First-principles data

GaIn2Sb3 [C2/m, No. 12] | r2SCAN meta-GGA (remark: doubtful: it relaxed to a cell whose proportions differ from the given one's by over 8%) | unit cell volume: 660.9 Å³ | number of atoms in the cell: 24 | volume per atom: 27.54 Å³